Calculated properties

crystal; space group; functional; volume of the unit cell [Å³]; number of formula units Z
SnCu2MgTe4; P-42m, no. 111; GGA-PBEsol; 234.7; 1